{"compound": "C8H15N5O8", "space_group": "P-1", "method": "r2SCAN+rVV10", "electron effective mass m* [m0]": 6.60}